Calculated properties

- Ca2O8Zr3 in C2/m, O interstitial: r²SCAN with HSE06 band edges trap level E_t − E_v (−2/−1) 3.09 eV, trap depth E_c − E_t (−2/−1) 2.30 eV
- V4GaPb in P4/mmm: PBEsol C33 233.1 GPa, C44 98.26 GPa, ν_H 0.275, v_L (polycrystal) 5.434 km s⁻¹, v_t (polycrystal) 3.026 km s⁻¹, θ_D from elastic constants 408.1 K
- HoAsO4 in I41/amd, interstitial As: r²SCAN with HSE06 band edges unpaired electron count at charge +5 0.00, unpaired electron count at charge +3 0.00, unpaired electron count at charge +1 0.00, unpaired electron count at charge 0 1, unpaired electron count at charge -1 0.00
- Bi3ScSe2Te4 in Pm: rVV10 bulk elastic modulus 32 GPa
- K3BiTe3 in P213, neutral Te vacancy, Te-rich: r2SCAN formation energy 1.92 eV
- Chevrel-phase Mo3Se4 (10-11) surface, sites: 1: RPA, on RPBE's structures adsorption energy of OH in the random phase approximation 0.15 eV
- Au3Ca7 in Pbca: r2SCAN total DOS at the Fermi energy calculated with SOC 0.66 per eV per atom
- Ba2F6Pb in Immm, +1.6% biaxial strain in (010), no Poisson relaxation: r²SCAN+SOC strain energy 4.327 meV atom⁻¹, average of the two in-plane principal stresses (tension taken as positive) 2.211 GPa
- FeGaO10Zn7 in R3m: r²SCAN+U spin-spiral energy gain over the lowest collinear state 15.8 meV per magnetic atom, spin rotation per unit length along the spiral propagation direction 374 ° per nm, spin-spiral period 10 Å, angle away from parallel or antiparallel alignment for the spiral's nearest rotating spins 60 degrees
- Co7Si6O12Cl14 in P3: r²SCAN+U+rVV10 magnetic moment 0.00 μB/atom
- Al2NiPt in P4/mmm: PBEsol electron-phonon resistivity at 300 K 12.5 micro-ohm cm
- AlBaFO4Sr2 in I4/mcm, electron carriers: r²SCAN + SOC 600 K Seebeck coefficient when doped to 1e+18 carriers per cubic centimeter -666 uV/K, 600 K Seebeck coefficient when doped to 1e+19 carriers per cubic centimeter -468 uV/K, 600 K Seebeck coefficient when doped to 1e+20 carriers per cubic centimeter -274 uV/K, 600 K Seebeck coefficient when doped to 1e+21 carriers per cubic centimeter -102 uV/K
- ordered Ti3Ga0.25Al0.75 in Pmmm: r2SCAN average Bader charge of Ti 0.53 e, average Bader charge of Ga -1.81 e, average Bader charge of Al -1.52 e
- C2/m TaSb2(20-1) on Pnma GdAlO3(001): r²SCAN+rVV10 d_min (film–substrate) 2.09 Å, interface dipole 0.73 eV
- As3Ca2O2Sc4 in I4/mmm: r2SCAN DOS(E_F) 0.39 per eV per atom
- Rh3Zn2Zr2 in C2/m: r2SCAN plasma energy 3.83 eV, rms electron group velocity at E_F 4.82 ×10⁵ m/s, ρ·λ 17.4 ×10⁻¹⁶ Ω m², ħω_p,min 3.71 eV, ω_p,max 3.95 eV, ρλ product along the best axis 16.3 ×10⁻¹⁶ Ω m²
- AlIn2LaS6 in C2/c: r²SCAN+rVV10 calculated VBM–CBM gap 2.39 eV
- PdSc2Si2 (1 0 0) surface in P4/mbm, t_film = 9.5 Å: HSE06 (remark: doubtful: it includes the strain energy of another functional's geometry) γ_surf 1.71 J/m²
- MoCoB in Pnma: r²SCAN + SOC (remark: The undoped crystal's own electrons and holes change the coefficient by 10 μV/K or more up to 10²¹ per cm³ at 300 K, up to 10²¹ at 600 K and up to 10²¹ at 900 K, and the second set's often at heavier doping and lower temperature too. Those values hang on the overlap, and on giving electrons and holes the same relaxation time. r2SCAN can close a real gap. HSE06 gives these bands no gap) intrinsic a-axis thermopower at 300 K 2 uV/K, intrinsic a-axis thermopower at 600 K 1 uV/K, intrinsic a-axis thermopower at 900 K -3 uV/K, Seebeck coefficient S_b of the undoped material at 300 K -3 uV/K, Seebeck coefficient S_b of the undoped material at 600 K -4 uV/K, Seebeck coefficient S_b of the undoped material at 900 K -5 uV/K
- yttrium disilicate (Y2Si2O7) in P21/m, Sn replacing Y, site fraction 1/8: HSE06 energy of substitution 7.69 eV
- Au2CuSn in R3m: r2SCAN lowest optical-branch frequency at the BZ center (negative for an imaginary mode) 73.85 cm^-1
- Ca3Cr2Si3O12 in Ia-3d: r²SCAN+D3 calculated lowest direct bandgap 3.39 eV
- CMoW (1 0 0) surface in Pca21, t_film = 12.1 Å: PET-MAD-S 1.6 (machine-learned potential) γ_surf 3.31 J/m²
- YNiB4 in I4/mmm: r2SCAN rigidity modulus 148 GPa, elastic modulus 354 GPa, lateral contraction ratio ν 0.20, density 5.28 g/cm^3, bulk modulus 196 GPa, elastic anisotropy index Aᵁ 0.19
- Al5Ga3N7P in P3m1: HISS calculated gap between the highest occupied and lowest unoccupied levels 0.000 eV
- BrI2Sc in C2/m, P = 1.5 GPa: DSH calculated E_g^dir 3.027 eV
- half-Heusler BiHfIr: r²SCAN+rVV10 ΔE_f -0.69 eV/atom
- InGa6As5Sb2 in Imm2, at 4.5 GPa: r2SCAN longest Ga–neighbour distance in the first coordination sphere 2.562 Å, volumetric strain -5.972 %
- 3R-MoTe2 in R3m, O on Te's site, site 3a at 0 0 0.25, in the growth that favours it most: r²SCAN+rVV10 with HSE06 band edges formation energy in the 0 charge state with the Fermi level at the valence band maximum 1.04 eV, formation energy in the -1 charge state with the Fermi level at the valence band maximum 2.29 eV
- FrH2Pd in Cmcm: HISS DOS within ~0.4 eV of E_F 0.153 states/eV per atom
- skutterudite IrP3 in Im-3: r²SCAN shifted to the HSE06 gap direct optical absorption coefficient α at λ = 589 nm 1.2 per μm, limiting efficiency of a 0.5-micrometre-thick solar cell based on the direct absorption spectrum 5.2 %
- CoNbSi4Ti2 in Pmmm: RPA@r²SCAN ΔE_f -0.29 eV/atom